Formula & Symmetry & Method & Result \\
\hline
Au2C2SiTi4 & P6_3/mmc, no. 194 & DFT-r2SCAN & cell volume 249.8 Å³; number of formula units Z 2 \\
Al4Bi4GaInP2 & Cm, no. 8 & PET-OMat-S (machine-learned potential) & volume of the unit cell 712.3 Å³; number of atoms in the cell 24 \\
GaZn3 & Pm-3m, no. 221 & DFT-r2SCAN & conventional cell volume (Z = 1) 60.28 Å³ \\
Ir2O8PdPt & Immm, no. 71 & DFT-HSE06 & volume of the conventional unit cell (Z = 2) 252.8 Å³; volume per atom 10.53 Å³ \\